r2SCAN+rVV10 run on In-Ga-Sn-Zn-O glass (cation ratio In:Ga:Sn:Zn = 50:23:18:9) (remark: a learned potential made the glass) finished: specific mass = 6.43 g/cm³
r2SCAN run on monoclinic ordered Mg0.5Zn0.5Pd2 in C2/m, monoclinic finished: ⟨V_Bader⟩(Mg) = 5.2 Å³, ⟨V_Bader⟩(Pd) = 18.0 Å³, ⟨V_Bader⟩(Zn) = 11.3 Å³